DFT results

| Compound | Symmetry | Method | Result |
|---|---|---|---|
| Mg6Pd2In | Immm | r2SCAN | bare Drude plasma energy 4.64 eV; minimum principal-axis bare plasma energy ħω_p,min 4.20 eV; energy of the lowest-lying plasmon 10.48 eV; LSPR quality factor −ε′/ε″ (λ = 633 nm) 1.4; opaque-surface solar absorptance α_sol 21 %; luminous transmittance of a 10 nm thick film 27 % |
| tetragonal Ga1 La3 Pd12 | P4/mmm | r2SCAN | bare Drude plasma energy 3.19 eV; minimum principal-axis bare plasma energy ħω_p,min 2.50 eV; energy of the lowest-lying plasmon 10.05 eV; opaque-surface solar absorptance α_sol 51 %; luminous transmittance of a 10 nm thick film 20 %; hyperbolic bandwidth 0.00 eV |
| Cu3Zn | Pm-3m | r2SCAN | bare Drude plasma energy 8.99 eV; energy of the lowest-lying plasmon 10.53 eV; LSPR quality factor −ε′/ε″ (λ = 633 nm) 3.4; opaque-surface solar absorptance α_sol 17 %; luminous transmittance of a 10 nm thick film 48 %; mean interband ε″ (800–2500 nm) 7.2 |
| monoclinic N1 Se5 Zr4 | C2/m | r2SCAN | bare Drude plasma energy 2.23 eV; minimum principal-axis bare plasma energy ħω_p,min 0.98 eV; energy of the lowest-lying plasmon 19.39 eV; opaque-surface solar absorptance α_sol 59 %; luminous transmittance of a 10 nm thick film 29 %; hyperbolic bandwidth 0.44 eV |
| orthorhombic As1 Pd2 Sr1 | Pnma | r2SCAN | bare Drude plasma energy 2.40 eV; minimum principal-axis bare plasma energy ħω_p,min 1.45 eV; energy of the lowest-lying plasmon 11.90 eV; opaque-surface solar absorptance α_sol 55 %; luminous transmittance of a 10 nm thick film 32 %; hyperbolic bandwidth 0.00 eV |
| rhombohedral Ca2 Pd1 Si1 | R3m | r²SCAN+rVV10 | bare Drude plasma energy 3.91 eV; minimum principal-axis bare plasma energy ħω_p,min 2.55 eV; energy of the lowest-lying plasmon 4.05 eV; width Δ(ħω) of the transparency band above the plasmon 0.00 eV; LSPR quality factor −ε′/ε″ (λ = 633 nm) 1.1; opaque-surface solar absorptance α_sol 39 % |
| cubic Pt1 Si1 V6 | Pm-3 | r2SCAN | bare Drude plasma energy 2.76 eV; energy of the lowest-lying plasmon 17.75 eV; LSPR quality factor −ε′/ε″ (λ = 633 nm) 0.38; opaque-surface solar absorptance α_sol 34 %; luminous transmittance of a 10 nm thick film 13 %; mean interband ε″ (800–2500 nm) 55 |
| tetragonal Au2 Np1 Si2 | I4/mmm | r2SCAN | bare Drude plasma energy 3.86 eV; energy of the lowest-lying plasmon 14.29 eV; opaque-surface solar absorptance α_sol 46 %; luminous transmittance of a 10 nm thick film 24 %; mean interband ε″ (800–2500 nm) 29 |